Computed values

r2SCAN run on ZrMg2B4O10 in No. 7 finished: volume of the conventional unit cell (Z = 2) = 283.6 Å³
PBEsol run on TaWRhNi5 in Amm2 finished: unit-cell volume (16 atoms) = 194.3 Å³
r2SCAN+SOC run on ThRhSb in F-43m finished: cell volume (12 atoms) = 301.2 Å³, volume per atom = 25.10 Å³
PET-OMat-S (machine-learned potential) run on Mo3Ti in No. 65 finished: unit cell volume (Z = 2) = 126.9 Å³
r2SCAN run on IrRuGa2 in No. 225 finished: volume of the unit cell = 217.4 Å³, number of formula units Z = 4
PBEsol run on AlIn5SbPAs4 in No. 6 finished: unit cell volume (Z = 1) = 338.8 Å³, volume per atom = 28.23 Å³
vdW-DF3-opt2 run on Zr2PdS4 in No. 6 finished: cell volume = 143.6 Å³, number of formula units Z = 1
r2SCAN run on Sc2Zr2Fe2SiGe3 in Cm finished: conventional cell volume = 331.1 Å³, number of atoms in the cell = 20
PBE run on NbN in No. 109 finished: cell volume V = 89.05 Å³, number of formula units Z = 4
HSE06 run on InAg3Au2 in No. 187 finished: volume of the unit cell = 111.4 Å³, number of formula units Z = 1
PBE run on Ti4CoBi2 in I4/mcm finished: unit cell volume = 547.4 Å³, number of atoms in the cell = 28
PBE run on HfZr3V2 in Fd-3m finished: unit cell volume = 1889 Å³, number of formula units Z = 16
MACE-MPA-0 (machine-learned potential) run on CoSc2Mg2 in No. 139 finished: cell volume = 201.9 Å³, number of atoms in the cell = 10
r2SCAN run on Y2H3O in P-4m2 finished: cell volume (Z = 1) = 73.68 Å³
PET-OMAD-S (machine-learned potential) run on Rb2O6IBr in No. 160 finished: conventional cell volume (hexagonal axes) = 543.5 Å³, number of formula units Z = 3
r2SCAN run on Li2Si2O5 in No. 37 finished: unit-cell volume (36 atoms) = 406.1 Å³
PBEsol run on Y2MgGeO6 in No. 148 finished: unit cell volume (hexagonal axes) = 327.9 Å³, number of formula units Z = 3
r2SCAN run on ReWSiB in No. 141 finished: unit cell volume (32 atoms) = 379.2 Å³
HSE06 run on CoNi4GeO8 in No. 216 finished: unit cell volume (56 atoms) = 553.3 Å³
SevenNet-l3i5 (machine-learned potential) run on TiMo3N4 in P-3m1 finished: cell volume = 81.61 Å³, number of formula units Z = 1, volume per atom = 10.20 Å³
r2SCAN run on La2Mg2In in C2/m finished: volume of the conventional unit cell (20 atoms) = 574.8 Å³, volume per atom = 28.74 Å³
PBE run on SrCaNi5Zn5 in Cmm2 finished: cell volume V (24 atoms) = 384.4 Å³, volume per atom = 16.02 Å³
PET-OMAD-S (machine-learned potential) run on GaAg2AuLa4 in No. 166 finished: volume of the unit cell (hexagonal axes) = 627.5 Å³, number of atoms in the cell = 24, volume per atom = 26.15 Å³
r2SCAN run on In5Hg in No. 187 finished: unit cell volume = 157.3 Å³, number of formula units Z = 1
r2SCAN run on Al12Pt6Ba in No. 166 finished: unit cell volume (hexagonal axes, 57 atoms) = 991.8 Å³
r2SCAN run on Zr2C3 in No. 63 finished: unit-cell volume = 237.7 Å³, number of atoms in the cell = 20
r2SCAN+SOC run on NaZnSeH in R-3m finished: cell volume (hexagonal axes) = 438.1 Å³, number of formula units Z = 6, volume per atom = 18.25 Å³
r2SCAN run on Nb3Hf3GeSi2 in P-62m finished: cell volume (9 atoms) = 160.5 Å³
r2SCANh run on RuSn7Ga16O40 in No. 1 finished: unit-cell volume (Z = 1) = 757.8 Å³
HSE06 run on Be2SeTe in No. 122 finished: unit cell volume = 312.9 Å³, number of formula units Z = 4
MACE-MPA-0 (machine-learned potential) run on SnIn2Au2Sb in No. 115 finished: conventional cell volume (6 atoms) = 155.0 Å³
LDA run on Mo3NbTa2C3 in No. 156 finished: unit cell volume = 114.0 Å³, number of atoms in the cell = 9